tetragonal Ag2GaAlO4 (I-4) by r2SCAN with spin–orbit coupling (remark: The undoped crystal's own electrons and holes change the coefficient by 10 μV/K or more up to 10¹⁸ per cm³ at 600 K and up to 10¹⁹ at 900 K, and the second set's often at heavier doping and lower temperature too. Those values, of which some even have their sign reversed, hang on the gap, and on giving electrons and holes the same relaxation time. r2SCAN usually makes a gap too narrow. HSE06 gives these bands a gap of 1.95 eV) -> undoped electrical conductivity over relaxation time at 600 K 0.0071 ×10¹⁸ per Ω m s, undoped electrical conductivity over relaxation time at 900 K 0.16 ×10¹⁸ per Ω m s
RuNiSi (P3m1), Zn substituting for Ni (next to 3 Ni, 6 Ru and 5 Si), 1 in 12 by HISS -> DOS near E_F (about ±0.4 eV) 0.334 states/eV per atom
tetragonal Mg2AgIn (P4/mmm) by r2SCAN -> EFG tensor eigenvalue V_zz for Mg 0.21 ×10²¹ V/m², asymmetry parameter η of the Mg EFG tensor 0.00, magnitude of the Mg quadrupole coupling constant 1.02 MHz, highest Mg NQR frequency 0.307 MHz, EFG tensor eigenvalue V_zz for Ag 3.33 ×10²¹ V/m², asymmetry parameter η of the Ag EFG tensor 0.00
tetragonal SrGe2P2 (P42mc) by HSE06 -> calculated bandgap energy 1.12 eV